First-principles data

| compound | space group | case | theory | lowest calculated energy vs. the NN pair (charge -2, separation 4.76 Å) [eV] |
|---|---|---|---|---|
| rutile SnO2 | P42/mnm | aluminum replacing tin neighboring indium replacing tin | r²SCAN | -0.09 |